PBEsol run on CsHgInCl6 (space group P312) finished: conduction-band effective mass = 0.64 m0